Calculated properties

With DFT-r2SCAN, we obtain for magnesium manganese gallium germanide (MgMn₆GaGe₅) [Cm] a Mn 3d contribution to N(E_F) in states per eV per Mn atom of 0.47, a Ga 4s contribution to N(E_F) in states per eV per Ga atom of 0.041, a Ga 4p contribution to N(E_F) in states per eV per Ga atom of 0.21, a Ge 4s contribution to N(E_F) in states per eV per Ge atom of 0.017 and a Ge 4p contribution to N(E_F) in states per eV per Ge atom of 0.18.